Simulation summary

r2SCAN gives Sc2HfZr6 (C2/m) a DOS(EF) of 1.07 per eV per atom.
r2SCAN gives YMg2CBi (P4/mmm) a DOS(EF) of 0.094 per eV per atom.
r²SCAN+rVV10 predicts that Bi2Ba5Sb (Pbam) has a DOS(EF) of 0.093 per eV per atom.
r2SCAN gives Rh2BaP2 (C2/c) a DOS(EF) of 0.35 per eV per atom.